Calculated properties

According to vdW-DF3-opt1, the (101) surface plane of tetragonal Zr$_2$TiZn$_3$ (space group P4/mmm) (6.1 Å film) has a WF of 4.00 eV. According to DFT (PBEsol), a slab cut parallel to the (110) plane of ScPt$_2$In (about 7 Å thick) has a WF of 4.34 eV. According to r2SCAN meta-GGA, the (001) surface plane of double perovskite Sr$_2$YIrO$_6$ (space group P2$_1$/c) (top layer 2 O, then YIr) has a WF of 3.74 eV. At the DFT-LDA level, a slab cut parallel to the (100) plane of BaAu$_2$InSn (about 9 Å thick, with Pd for the outermost Au) shows a WF of 3.52 eV.